Simulation summary

| formula | space group | system | method | remark | result |
|---|---|---|---|---|---|
| alpha-SrCN2 | - | Na substituting for Sr (Na_Sr) | r2SCAN with HSE06 band edges | further charges may be stable | (0/−) CTL above the VBM 1.27 eV; (0/−) CTL below the CBM 3.57 eV |
| trigonal GdCrTeO6 | P-31c | - | r2SCAN+U | - | √⟨u²⟩ per Cartesian component for Gd at 298 K 0.069 Å; √⟨u²⟩ per Cartesian component for Cr at 298 K 0.060 Å; √⟨u²⟩ per Cartesian component for Te at 298 K 0.055 Å; √⟨u²⟩ per Cartesian component for O at 298 K 0.078 Å |
| (001) triclinic Cs2La4Y2Ge5Se7 surface | P1 | - | r2SCAN meta-GGA | - | surface energy 0.21 J m-2 |
| monoclinic Bi3SbTe6 | P21/m | - | r2SCAN+rVV10 | - | crystal density 7.07 g/cm^3; energy relative to the most stable decomposition products 43 meV atom⁻¹; cohesive energy 2.74 eV per atom |
| orthorhombic ScOF | Pmmn | - | G0W0+BSE | - | EB of the lowest-lying direct exciton 1.296 eV; optical gap (lowest bright exciton) 6.827 eV; BSE refractive index at 589 nm 1.783 |
| hexagonal Sc3Hf2Sb3 | P63/mcm | - | r2SCAN meta-GGA | - | electronic density of states at the Fermi level N(EF) 0.49 per eV per atom |
| monoclinic CdHgSe2 | Cm | - | evGW@r2SCAN | - | calculated band-gap energy 0.42 eV |
| ZnS | - | As hopping between interstitial positions, zinc-blende, -1 charge state | HSE06 hybrid DFT | this method missed its lab check | energy barrier for migration in three dimensions 0.52 eV |
| Ca2In3GaTe8 | Pm | - | r2SCAN meta-GGA | - | harmonic average of the effective mass of holes over crystal directions 0.512 m_0 |
| monoclinic Ag5SbSe5 | C2/m | - | r2SCAN meta-GGA | - | Se 4p-band center vs. EF (occupied states) -3.21 eV |
| FrSbCl4 | C2/m | - | HSE06 hybrid DFT | - | calculated direct band gap 4.65 eV; calculated band-gap energy (incl. SOC) 4.24 eV; calculated direct gap Eg,dir with spin-orbit coupling included 4.47 eV |
| Si (111) covered by K2S (111) | - | - | r2SCAN+rVV10 with HSE06 band edges | - | valence-band edge of the film above that of the substrate -0.101 eV; conduction-band edge of the film above that of the substrate 2.14 eV |
| rhombohedral Y8P3NS3 | R-3m | - | r2SCAN meta-GGA | - | principal component of the electric field gradient at the phosphorus site -0.87 ×10²¹ V/m²; quadrupole asymmetry parameter for phosphorus 0.19; principal component of the electric field gradient at the nitrogen site -0.32 ×10²¹ V/m²; quadrupole asymmetry parameter for nitrogen 0.00; unsigned quadrupole coupling constant (QCC) of N 0.158 MHz; highest N NQR frequency 0.118 MHz |
| monoclinic Cs2ScAlTe4 | C2 | +1% biaxial strain parallel to (001) | r2SCAN meta-GGA | - | largest Te–ligand distance in the first coordination shell 2.774 Å; strain perpendicular to the (001) plane -0.345 % |
| MgB2 (10-11)/SrBi2O4 (100) stack | - | - | r2SCAN+rVV10 with HSE06 band edges | this method failed a lab check: a barrier's change between two metals on one substrate | Schottky barrier to the conduction band 0.33 eV; Schottky barrier to the valence band 3.20 eV |
| triclinic NaPbCu2Cl6 | P1 | - | r2SCAN+U+rVV10 | - | calculated band-gap energy (incl. SOC) 0.00 eV |
| monoclinic Sr2NiF8 | C2/m | - | r2SCAN+U | - | hull distance 52 meV atom⁻¹; crystal density 4.01 g/cm^3 |
| orthorhombic LaScO3 | Pnma | - | r2SCAN meta-GGA | - | enthalpy of formation -3.83 eV per atom |
| F-43m ZnS(110) on Pn-3m Cu2O(110) | - | - | r2SCAN+rVV10 | - | W_sep 0.883 J m-2; closest atomic contact across the interface 2.02 Å; dipole potential step across the interface 0.250 eV |
| P42/mnm MoO2(100) on R-3c Ga2O3(01-12) | - | - | r2SCAN+rVV10 | this method failed a lab check: work of separation | W_sep 2.20 J m-2 |
| triclinic YPd7Au4 | P-1 | - | r2SCAN meta-GGA | - | electronic density of states at the Fermi level N(EF) 0.30 per eV per atom |
| tetragonal Y2Rh3AuGe4 | P-4m2 | - | r2SCAN meta-GGA | - | incompressibility 141 GPa |
| rhombohedral Na2NiRh3F12 | R-3m | - | HSE06 hybrid DFT | - | calculated energy gap for one spin direction 3.58 eV |
| monoclinic Ca2ReN3 | C2/c | - | r2SCAN meta-GGA | - | principal component of the electric field gradient at the rhenium site -20.8 ×10²¹ V/m²; quadrupole asymmetry parameter for rhenium 0.98; unsigned quadrupole coupling constant (QCC) of Re 974 MHz; highest Re NQR frequency 258 MHz |